Calculated properties

| Crystal | Symmetry | Case | Theory | Result |
|---|---|---|---|---|
| Mg₂Cu₃Be | P6₃/mmc, #194 | (101̄2) surface plane | PBEsol | workfunction 3.8 eV |
| MnCrTiO₆ | P4₂nm, #102 | - | r2SCAN+U | conduction-band density-of-states effective mass 1.5 mₑ; electron effective density of states (Nc) at 300 K 4.7e+19 cm^-3; E(next same-spin CB) − E(lowest CB) 0.05 eV; absolute energy difference between the majority- and minority-spin conduction band edges 1.56 eV; effective mass of a hole (m*h) 2.4 mₑ; density-of-states mass md* for holes 3.5 mₑ |
| Hf₂N (dihafnium nitride) | R3̄m, #166 | (101̄7) surface plane | r2SCAN+rVV10 | γ_surf 2.3 J/m^2 |
| Fe2B5C7 | Amm2 | - | PBEsol | shear modulus G 174 GPa; Young's modulus of elasticity 423 GPa |